Calculated properties

When In$_{2}$BrCl (Amm2, #38) is calculated with r2SCAN+rVV10, the hole density of states mass is 0.68 m_e, the effective density of valence states at 300 K is 1.4e+19 per cm³ and the distance to the next valence band is 1.73 eV.
When TlBr$_{5}$ (Cm, #8) is calculated with r2SCAN+rVV10, the hole density of states mass is 2.0 m_e, the effective density of valence states at 300 K is 6.9e+19 per cm³ and the distance to the next valence band is 0.37 eV.
We ran r2SCAN+rVV10 on PbC$_{12}$N$_{4}$H$_{10}$Cl$_{2}$ (P-1, #2) and found that its hole density of states mass is 6.2 m_e, its effective density of valence states at 300 K is 3.8e+20 per cm³ and its distance to the next valence band is 0.22 eV.
When HgC$_{4}$N$_{2}$H$_{4}$Cl$_{2}$ (C2/m, #12) is calculated with r2SCAN+rVV10, the hole density of states mass is 2.2 m_e, the effective density of valence states at 300 K is 8.3e+19 per cm³ and the distance to the next valence band is 0.13 eV.